DFT results

With DFT (r2SCAN), we obtain for BaAg2AlS4 [I222] a reflectance at a wavelength of 450 nm of 16 %, a reflectance at a wavelength of 550 nm of 11 %, a reflectance at a wavelength of 633 nm of 14 % and a reflectance at a wavelength of 650 nm of 14 %. With DFT (r2SCAN), we obtain for Yb2Ga [Pnma] a reflectance at a wavelength of 450 nm of 55 %, a reflectance at a wavelength of 550 nm of 55 %, a reflectance at a wavelength of 633 nm of 53 % and a reflectance at a wavelength of 650 nm of 53 %.